First-principles data

Cs2TeS2 (space group Cmc21) by r2SCAN meta-GGA => electron band mass 0.61 m_e
Ba3Al2S6 (space group C2/c) by r2SCAN+rVV10 => electron band mass 1.60 m_e
GaSeBr7 (space group Pc), -1% uniaxial strain along [100] by rev-vdW-DF2 => electron band mass 1.49 m_e
La4PdO7 (space group C2/m), -1.5% uniaxial strain along [100] by DFT (PBEsol) => electron band mass 0.47 m_e
Pr2GeI2 (space group P-3m1) by r2SCAN+rVV10 => electron band mass 0.29 m_e
ScVF6 (space group Fm-3m) by r2SCAN+U => electron band mass 12.00 m_e
MnAlCm3S7 (space group P63) by r2SCAN meta-GGA => electron band mass 5.40 m_e
Cs2TlTiCl6 (space group P-1) by r2SCAN+U+rVV10 => electron band mass 5.40 m_e
Ni(OH)F (space group R3m) by r2SCAN+U+rVV10 => electron band mass 1.80 m_e
C3H2KN5O5 (space group P21/c) by r2SCAN+rVV10 => electron band mass 41.00 m_e
La2OSe2 (space group Ibam) by r2SCAN meta-GGA => electron band mass 0.44 m_e
CdHg3Mg4S2Se6 (space group Cm), +1% uniaxial strain along [010] by PBEsol+D3(BJ) => electron band mass 0.08 m_e
TlGa3Al2P6 (space group P3m1) by DFT-LDA (remark: doubtful) => electron band mass 0.18 m_e
Cs6HCl2F3 (space group C2/m) by r2SCAN+rVV10 => electron band mass 0.71 m_e
Rb4V3F10 (space group I4/mmm) by r2SCAN+U => electron band mass 0.66 m_e
Bi3PS3 (space group P21/m) by r2SCAN+rVV10 => electron band mass 0.26 m_e